Calculated properties

- CaCN2 in C2/m: DFT (PBEsol) coefficient of linear expansion at 300 K averaged over the three principal axes 9.290 ppm/°C, Grüneisen constant γ at 300 K 0.975, isobaric heat capacity at 300 K 68.88 J/(mol K), entropy (298.15 K) 70.84 J/(mol K); vs measured: CaCN2 (F5_1, R-3m): heat capacity 83.2 J/(mol K) (298 K), standard entropy 81.6 J/(mol K) (298 K)